tetragonal CeIr2Sn2 in #129
functional: DFT-r2SCAN
formation energy relative to the convex hull: 29 meV atom⁻¹
cohesive energy: 5.58 eV atom⁻¹
electronic density of states at the Fermi level N(EF): 0.53 per eV per atom
bare linear specific-heat coefficient γb: 6.20 mJ/(mol K²)
crystallographic density Dx: 11.71 g cm⁻³
formation energy with SOC: -0.618 eV atom⁻¹

(010) orthorhombic La5NiTe2 surface in #55, 6.3 Å thick
functional: PBEsol+DMFT
electronic heat capacity coefficient: 30.480 mJ/(mol K²)

Ag2Te in P212121
functional: DFT-r2SCAN
lowest ω_opt(Γ) (< 0 if imaginary): 26.25 cm-1
mean linear thermal expansivity at room temperature: 21.01 ppm/K
Grüneisen coefficient at a temperature of 300 K: 1.987
constant-pressure heat capacity at room temperature: 76.32 J/(mol K)
entropy S at T = 298.15 K: 150.72 J/(mol K)
experiment: Ag2Te (P21/c): heat capacity = 88.7 J/(mol K) (298 K), standard entropy = 154.8 J/(mol K) (298 K)

W2N3 in P63/mmc
functional: r2SCAN+rVV10
formation energy relative to the convex hull: 380 meV atom⁻¹
cohesive energy: 6.48 eV atom⁻¹
electronic density of states at the Fermi level N(EF): 0.37 per eV per atom
bare linear specific-heat coefficient γb: 4.35 mJ/(mol K²)
crystallographic density Dx: 12.22 g cm⁻³
formation energy with SOC: -0.216 eV atom⁻¹

Ca12MgPd5 in Immm
functional: DFT-r2SCAN
formation energy relative to the convex hull: 48 meV atom⁻¹
cohesive energy: 3.05 eV atom⁻¹
electronic density of states at the Fermi level N(EF): 0.66 per eV per atom
bare linear specific-heat coefficient γb: 28.1 mJ/(mol K²)
crystallographic density Dx: 3.23 g cm⁻³

tetragonal ThGeTe in #139
functional: r2SCAN+rVV10
formation energy relative to the convex hull: 9 meV atom⁻¹
cohesive energy: 5.46 eV atom⁻¹
electronic density of states at the Fermi level N(EF): 0.20 per eV per atom
bare linear specific-heat coefficient γb: 1.38 mJ/(mol K²)
crystallographic density Dx: 8.84 g cm⁻³
formation energy with SOC: -1.146 eV atom⁻¹
experiment: ThGeTe (tetragonal): density = 8.97 g/cm³ (powder, X-ray density)

orthorhombic LaZn4 in #63
functional: DFT-r2SCAN
formation energy relative to the convex hull: 0.0 meV atom⁻¹
cohesive energy: 2.34 eV atom⁻¹
electronic density of states at the Fermi level N(EF): 0.52 per eV per atom
bare linear specific-heat coefficient γb: 6.10 mJ/(mol K²)
crystallographic density Dx: 6.87 g cm⁻³

LaNi4Cu8 in I4/mmm
functional: DFT-r2SCAN
formation energy relative to the convex hull: 40 meV atom⁻¹
cohesive energy: 4.20 eV atom⁻¹
electronic density of states at the Fermi level N(EF): 0.50 per eV per atom
bare linear specific-heat coefficient γb: 15.2 mJ/(mol K²)
crystallographic density Dx: 8.76 g cm⁻³